First-principles data

DFT (r2SCAN) gives monoclinic dicopper tin trisulfide a unit-cell volume (24 atoms) of 479.5 Å³.
DFT (r2SCAN) predicts that W2RuSi3 in P212121 has a unit-cell volume of 334.6 Å³, a number of atoms in the cell of 24 and a volume per atom of 13.94 Å³.